Q: What does r2SCAN+rVV10 with HSE06 band edges give for the As self-interstitial in orthorhombic MgBa2As2 (space group #36)?
A: The transition level above valence band (+1/0) is 0.69 eV, the transition level below conduction band (+1/0) is 0.78 eV, the transition level above valence band (0/-1) is 0.81 eV and the transition level below conduction band (0/-1) is 0.65 eV.